DFT results

Tl4Ag2Hg5Te8 (P-1) | r2SCAN+rVV10 | total magnetic moment per formula unit 0.00 μB
yttrium tantalum oxide (YTa₃O₉) (P2₁/m, No. 11) | DFT-LDA | net magnetic moment 0.00 μB/formula unit
UReB4 (Cmmm) | DFT (r2SCAN) | magnetic moment per formula unit 0.00 μB
AlTe (aluminium monotelluride) (R3m, No. 160) | r2SCAN+rVV10 | total spin moment 0.00 μB/formula unit